Computed values

## orthorhombic Cu3ScO6 [No. 65]
DFT-r2SCAN results
isochoric heat capacity CV at T = 50 K: 18 J/(mol K)
isochoric heat capacity CV at T = 100 K: 64 J/(mol K)
isochoric heat capacity CV at T = 200 K: 145 J/(mol K)
isochoric heat capacity CV at T = 298 K: 188 J/(mol K)
isochoric heat capacity CV at T = 600 K: 231 J/(mol K)
isochoric heat capacity CV at T = 1000 K: 242 J/(mol K)

## orthorhombic Ni2Pt2AlSi7 [No. 42]
PBEsol+DMFT results
Sommerfeld constant: 5.58 mJ/(mol K²)

## tetragonal CrFe5Al4 [No. 123]
PBEsol+DMFT results
Sommerfeld constant: 48.45 mJ/(mol K²)

## orthorhombic Ni2AuSn [No. 59]
DFT-r2SCAN results
energy above hull (E_hull): 76 meV per atom
cohesive energy (E_coh): 4.06 eV atom⁻¹
N(EF): 0.51 per eV per atom
unenhanced Sommerfeld coefficient γ: 4.80 mJ/(mol K²)
crystallographic density Dx: 12.46 g/cm3
SOC-corrected formation energy: -0.068 eV atom⁻¹

## cubic Ta2VFe [No. 225]
PBEsol+DMFT results
Sommerfeld constant: 10.108 mJ/(mol K²)

## rhombohedral Ag3Pt3Te8 [No. 166]
r2SCAN+rVV10 results
energy above hull (E_hull): 110 meV per atom
cohesive energy (E_coh): 3.61 eV atom⁻¹
N(EF): 0.57 per eV per atom
unenhanced Sommerfeld coefficient γ: 18.8 mJ/(mol K²)
crystallographic density Dx: 8.45 g/cm3
SOC-corrected formation energy: -0.174 eV atom⁻¹

## tetragonal Be2TeSe [No. 122]
DFT-r2SCAN results
vibrational entropy at 50 K: 8.4 J/(mol K)
vibrational entropy at 100 K: 29.2 J/(mol K)
vibrational entropy at 200 K: 66.0 J/(mol K)
vibrational entropy at 298 K: 95.6 J/(mol K)
vibrational entropy at 600 K: 158.0 J/(mol K)
vibrational entropy at 1000 K: 207.2 J/(mol K)

## orthorhombic CuSbSe [No. 31], (100) surface, thickness t = 9.6 Å
PBEsol+DMFT results
Sommerfeld constant: 2.481 mJ/(mol K²)

## hexagonal Ti3S4 [No. 176]
DFT-r2SCAN results
energy above hull (E_hull): 0.0 meV per atom
cohesive energy (E_coh): 5.36 eV atom⁻¹
N(EF): 0.27 per eV per atom
unenhanced Sommerfeld coefficient γ: 4.41 mJ/(mol K²)
crystallographic density Dx: 3.40 g/cm3
expt.: Ti3S4 (phase not stated): density 3.75 g/cm³

## monoclinic CoRhAs2 [No. 11], (010) surface, thickness t = 5.3 Å
PBEsol+DMFT results
Sommerfeld constant: 8.888 mJ/(mol K²)

## trigonal MgLaPd2Ge2 [No. 164], (10-10) surface, thickness t = 15.0 Å
PBEsol+DMFT results
Sommerfeld constant: 8.532 mJ/(mol K²)

## orthorhombic CoNiPd14 [No. 38]
DFT-r2SCAN results
energy above hull (E_hull): 33 meV per atom
cohesive energy (E_coh): 4.16 eV atom⁻¹
N(EF): 1.06 per eV per atom
unenhanced Sommerfeld coefficient γ: 40.0 mJ/(mol K²)
crystallographic density Dx: 11.42 g/cm3